crystal & symmetry & method & result \\
\hline
NaBiHf2O6 & Imm2 & vdW-DF3-opt1 & unit cell volume (20 atoms) 262.2 Å³ \\
Zr2ZnGa3 & Cm & r2SCAN & unit cell volume 207.1 Å³; number of formula units Z 2 \\
Cu16Ga15MoSe24S8 & P1 & r2SCAN & unit cell volume 1343 Å³; number of formula units Z 1 \\
PtCd & Pmma & r2SCAN & unit cell volume 68.40 Å³; number of formula units Z 2 \\